Computed values

crystal	symmetry	system	theory	remark	result
GeSe(001) (Pnma) grown on Rb2S3(100) (Cmc21)	-	-	r2SCAN+rVV10	-	work of interfacial separation 0.34 J/m^2; shortest interfacial contact distance 2.52 Å; interface dipole Δ 0.18 eV
C2H6OSe	P-1	-	r2SCAN+rVV10	-	me* at 24° from a 0.66 m_0; electron effective mass along an axis tilted 16 degrees from [110] 0.80 m_0; conduction-band effective mass at 7° from the c axis 1.9 m_0
PuSrLi2Br8	P-1	-	r2SCAN+U	-	net spin moment 0.33 μ_B/atom
In4As3P	Pmm2	holes	r2SCAN with spin–orbit coupling	The undoped crystal's own electrons and holes change the coefficient by 10 μV/K or more up to 10¹⁸ per cm³ at 600 K and up to 10¹⁹ at 900 K, and the second set's often at heavier doping and lower temperature too. Those values, of which some even have their sign reversed, hang on the gap, and on giving electrons and holes the same relaxation time. r2SCAN usually makes a gap too narrow. HSE06 gives these bands a gap of 0.59 eV	(S²σ/τ)_max at T = 300 K 8.1 ×10¹⁰ W/(m K² s); (S²σ/τ)_max at T = 900 K 53 ×10¹⁰ W/(m K² s)
SnHgSr	P63mc	-	DFT (r2SCAN)	-	unscreened Drude plasma frequency ħω_p 1.50 eV; minimum principal-axis bare plasma energy ħω_p,min 1.16 eV; lowest plasmon energy 10.51 eV; −Re(ε)/Im(ε) at a wavelength of 633 nm 0.08; total solar absorptance of an opaque surface 42 %; T_vis of a 10 nm film 15 %
GexSi1−xO2 (x = 0.881)	P42/mnm	disordered solid solution	DFT (r2SCAN)	-	average nearest-neighbor distance d(Ge–O) 1.88 Å; average nearest-neighbor distance d(Si–O) 1.81 Å
Ta5Ti3	P4/mmm	-	DFT (LDA)	-	electronic density of states near the Fermi level (within about 0.2 eV) 1.929 states/eV per atom
TiMoRe	Cmcm	-	DFT (r2SCAN)	-	dNN(Mo–Re) 2.65 Å; dNN(Ti–Re) 2.69 Å
Zr2Hf2C3O	R-3m	-	DFT-PBEsol	-	lowest optical phonon frequency at Γ (imaginary shown as negative) 98.56 cm⁻¹
Bi2CuSnS5	Cmc21	(001) surface, ending in half a plane of S over CuSn	DFT (r2SCAN)	-	work function 4.69 eV
OsV3Hf2	R-3m	-	MACE-MPA-0 (machine-learned potential)	-	volume per atom 16.3 Å³/atom
PtZnBi2O6	P21/c	-	DFT (r2SCAN)	-	electric field gradient (EFG) Vzz at bismuth nuclei -19.3 ×10²¹ V/m²; EFG asymmetry parameter η at the Bi site 0.73; Bi quadrupolar coupling constant CQ (absolute value) 197 MHz; highest ν_NQR(Bi) 31.4 MHz; electric field gradient (EFG) Vzz at zinc nuclei 2.66 ×10²¹ V/m²; EFG asymmetry parameter η at the Zn site 0.99
Mo2YSbO9	C2/c	-	DFT (r2SCAN)	-	wavenumber of the highest-lying longitudinal polar phonon 996 cm⁻¹
W(100) contact to BiOI monolayer	-	-	r2SCAN+rVV10 with HSE06 band edges	the sheet didn't stay whole; this method failed a lab check: a barrier's change between two contacts, against spectra	p-type SBH 2.732 eV
cubic scandium(III) oxide	-	H_i-V_Sc	DFT (r2SCAN)	the host may rearrange around v_Sc–H_i(+2); the host may rearrange around v_Sc–H_i(+1)	(2+/1+) defect level above the top of the valence band -0.03 eV
ZnAuPdZr	F-43m	-	DFT (r2SCAN)	-	real relative permittivity (n² − k²) at 633 nm 0.12; imaginary part of the relative permittivity at 633 nm 8.7